Calculated properties

Task: estimate the r2SCAN meta-GGA result for Nb2Ru3Sn2 [R3m].
Answer: pressure derivative of the band gap -3.1 meV/GPa, calculated bandgap volume deformation potential α<sub>V</sub> 0.63 eV, calculated direct band gap deformation potential ∂E<sub>g</sub>,dir/∂ln V 0.74 eV and K 204 GPa

Task: estimate the r²SCAN+rVV10 result for hexagonal VB<sub>2</sub> (10-12) on chalcopyrite CuInTe<sub>2</sub> (110).
Answer: shortest film–substrate distance 2.05 Å and interfacial dipole energy -0.46 eV

Q: What does HSE06 hybrid DFT give for Ge<sub>Si</sub> in beta-Si<sub>3</sub>N<sub>4</sub>?
A: The E(0/2−) - E<sub>VBM</sub> is 4.73 eV and the E<sub>CBM</sub> - E(0/2−) is 1.04 eV.

Q: What does r2SCAN meta-GGA give for tetragonal Sr<sub>2</sub>CuRhO<sub>6</sub> [I4/m, tetragonal]?
A: The ρλ product along the least favorable axis is 50.1 ×10⁻¹⁶ Ω m² and the spin polarization of the current is -100 %.

Task: estimate the r²SCAN shifted to the HSE06 gap result for rhombohedral Li<sub>4</sub>SmEr<sub>3</sub>Se<sub>8</sub> [R-3m, rhombohedral].
Answer: long-wavelength index of refraction 2.48, high-frequency dielectric constant 6.13, index of refraction at 589 nm 2.65, long-wavelength birefringence 0.112, Δn at 589 nm 0.154 and photon energy at which the direct absorption coefficient reaches 1 μm⁻¹ 3.45 eV

Q: What does HSE06 hybrid DFT give for monoclinic CsRbPdSe<sub>2</sub> [C2/m, monoclinic]?
A: The mean Rb–neighbor distance (17 nearest neighbors) is 3.983 Å and the mean Cs–neighbor distance (17 nearest neighbors) is 3.985 Å.

Q: What does Stillinger-Weber (force field) give for tetragonal ordered Hg<sub>0.6</sub>Zn<sub>0.4</sub>Te [I-4m2, tetragonal]?
A: The cell volume per atom is 31.5 Å3/atom.

Task: estimate the r²SCAN shifted to the HSE06 gap with spin–orbit coupling result for CsPbYCl6 [P312].
Answer: long-wavelength index of refraction 1.73, high-frequency dielectric constant 2.98, index of refraction at 589 nm 1.77, long-wavelength birefringence 0.039, Δn at 589 nm 0.046 and Abbe number 25

Task: estimate the r2SCAN meta-GGA result for SrNiGe2 [Cmcm].
Answer: r.m.s. amplitude of vibration of germanium parallel to the a axis at 298 K 0.101 Å, root mean square displacement (RMSD) of Ge along the crystallographic b axis at 298 K 0.082 Å and Ge c-axis RMS displacement at 298 K 0.083 Å

Q: What does r²SCAN+U shifted to the HSE06 gap give for CaCr4(PO4)4 [P1]?
A: The long-wavelength index of refraction is 1.77, the high-frequency dielectric constant is 3.15, the index of refraction at 589 nm is 1.83, the long-wavelength birefringence is 0.041, the Δn at 589 nm is 0.074 and the photon energy at which the direct absorption coefficient reaches 1 μm⁻¹ is 2.77 eV.

Task: estimate the r²SCAN+U result for Rb3Na2UF9 [P-3m1].
Answer: ⟨q<sub>Bader</sub>⟩(Rb) 0.90 e, ⟨q<sub>Bader</sub>⟩(Na) 0.90 e, ⟨q<sub>Bader</sub>⟩(U) 2.80 e and ⟨q<sub>Bader</sub>⟩(F) -0.81 e

Task: estimate the HSE06 hybrid DFT result for monoclinic CsTl<sub>2</sub>TiBr<sub>6</sub> [C2/m, monoclinic].
Answer: size of the largest magnetic moment inside any titanium atomic sphere 0.86 μB